Crystal	Symmetry	Functional	Remark	Result	measured
Zr3Rh2IrZn3	P-62m	r2SCAN meta-GGA	metallic, and in good metals electrons carry most of the heat	ΘD 233 K; κph,min 0.68 W/(m·K)	-
rock-salt YS	Fm-3m	HSE06+D3	-	ΘD 396 K	Debye temperature 370 K (from elastic constants, calculated from measured sound velocities, sound velocity)